DFT results

r²SCAN+rVV10 run on Li3TeSe3Cl (R3m, No. 160) finished: unit cell volume (hexagonal axes, 24 atoms) = 606.5 Å³
GFN1-xTB (tight binding) run on Ge7Si5 (Cm, No. 8) finished: unit cell volume (24 atoms) = 560.0 Å³, volume per atom = 23.33 Å³
HISS run on Bi3CoMn2S6 (C2/m, No. 12) (remark: doubtful) finished: unit cell volume = 520.2 Å³, number of atoms in the cell = 24
LDA run on MgYGe (P-62m, No. 189) finished: unit cell volume = 186.9 Å³, number of formula units Z = 3
PBEsol run on CuAuIn4 (P4/mmm) finished: unit cell volume (6 atoms) = 131.2 Å³
r2SCAN run on half-Heusler PdScSb finished: unit cell volume = 255.2 Å³, number of formula units Z = 4
HSE06 run on ZrTa2W3 (P4/mmm) finished: unit cell volume = 104.3 Å³, number of atoms in the cell = 6, volume per atom = 17.38 Å³
r2SCAN run on Cr2HgSe3S (Imm2, No. 44) finished: unit cell volume = 611.2 Å³, number of atoms in the cell = 28
PET-OMat-S (machine-learned potential) run on ZnMgTe2 (Cm, No. 8) finished: unit cell volume (8 atoms) = 256.4 Å³, volume per atom = 32.04 Å³
MACE-MPA-0 (machine-learned potential) run on ZrMoN2 (R-3m) finished: unit cell volume (hexagonal axes, 12 atoms) = 135.7 Å³
r2SCAN run on HfN (hafnium nitride) (P63/mmc, No. 194) finished: unit cell volume = 232.0 Å³, number of formula units Z = 10
r2SCAN run on BiBaLi (P63/mmc, No. 194) finished: unit cell volume (Z = 2) = 201.8 Å³
WC run on GaCuCaP2 (I-4m2, No. 119) finished: unit cell volume (Z = 2) = 177.6 Å³, volume per atom = 17.76 Å³
r2SCAN run on Sn2AuCuSr (P1, No. 1) finished: unit cell volume (5 atoms) = 120.0 Å³, volume per atom = 24.00 Å³
r2SCAN run on AuSi (Pnma, No. 62) finished: unit cell volume (Z = 4) = 150.7 Å³, volume per atom = 18.83 Å³
r2SCAN run on Zn2CdF6 (Pnma, No. 62) finished: unit cell volume (Z = 4) = 436.0 Å³, volume per atom = 12.11 Å³
r2SCAN run on Cu6Ca2P5 (I4/mmm, No. 139) finished: unit cell volume (Z = 2) = 388.4 Å³
r²SCAN+U run on V2RhScO8 (Pnnm, No. 58) finished: unit cell volume = 297.6 Å³, number of atoms in the cell = 24
PBEsol run on CuZn3Au12 (Im-3m, No. 229) finished: unit cell volume (32 atoms) = 522.3 Å³
TM run on InAuSe2 (I-42d, No. 122) finished: unit cell volume = 436.1 Å³, number of atoms in the cell = 16
MACE-MPA-0 (machine-learned potential) run on CdZnSe2 (Cm) finished: unit cell volume = 215.0 Å³, number of atoms in the cell = 8, volume per atom = 26.87 Å³
PET-OMAD-S (machine-learned potential) run on GaAu2Te3 (Cc, No. 9) finished: unit cell volume = 709.8 Å³, number of formula units Z = 4
MEAM (force field) run on Y3Mg2 (P4/mmm, No. 123) finished: unit cell volume = 279.1 Å³, number of formula units Z = 2, volume per atom = 27.91 Å³
r2SCAN run on SnIn2Ru (P42/mnm, No. 136) finished: unit cell volume (Z = 4) = 358.9 Å³